Simulation summary

MgGa2GeN4 (I-42m), interstitial Al
functional: DFT (r2SCAN)
Al-induced change in net cell magnetic moment (one atom added): 1 μB

CaFeRuO4 (Pnma)
functional: r2SCAN+U
remark: the magnetic order is undecided
largest atom-resolved magnetic moment: 3.92 μB
lowest energy among non-FM spin configurations, referenced to FM: -5 meV per magnetic atom